Calculated properties

DFT-PBEsol run on La2ZnNbO6 (P4/mmm) finished: conventional cell volume (Z = 1) = 126.5 Å³
r2SCAN+rVV10 run on ullmannite-type IrSbSe finished: unit cell volume = 239.2 Å³, number of atoms in the cell = 12
DFT (r2SCAN) run on ZnCdAs2O7 (Cc) finished: unit-cell volume = 564.9 Å³, number of atoms in the cell = 44
DFT-PBEsol run on BiAgCs2Br6 (Fm-3m) finished: cell volume V (Z = 4) = 1400 Å³, volume per atom = 35.01 Å³